DFT results

At the r2SCAN meta-GGA level, the iridium zinc silicide IrZn2Si (space group #194) shows an ε″ (interband, 0.5 eV) of 6.0, an ε″ (interband, 0.75 eV) of 12, an ε″ (interband, 1 eV) of 7.4, an ε″ (interband, 1.25 eV) of 7.8, an ε″ (interband, 1.5 eV) of 8.3 and an ε″ (interband, 2 eV) of 11.
At the r2SCAN with HSE06 band edges level, an O vacancy defect in O9Ta2Te2 (space group #14) (at (0.28, 0.07, 0.91), Wyckoff 4e, for the growth condition that minimizes the defect's E_f) (remark: further charges may be stable) shows a formation energy in the +2 charge state with the Fermi level at the valence band maximum of -3.97 eV, a formation energy in the +1 charge state with the Fermi level at the valence band maximum of -0.92 eV and a formation energy in the 0 charge state with the Fermi level at the valence band maximum of 1.54 eV.
According to r2SCAN with HSE06 band edges, Al substituting for Zn in zinc beryllium sulfide Zn4BeS5 (space group #119) (Wyckoff position 4e at (0, 0, 0.2)) (remark: further charges may be stable) has a trap level E_t − E_v (1−/1+) of 3.61 eV and a trap depth E_c − E_t (1−/1+) of 0.14 eV.
At the r2SCAN meta-GGA level, the Zn-In compound Zn11In3 (space group #71) shows a bare intraband plasma frequency ħω_p of 8.70 eV, a smallest eigenvalue of the unscreened plasma frequency tensor of 8.31 eV, an energy of the lowest-lying plasmon of 11.66 eV, a localised surface plasmon Q factor (−ε_1/ε_2) for 633 nm light of 2.6, a solar energy absorption of an opaque layer of 10 % and a luminous transmittance of a 10 nm thick film of 14 %.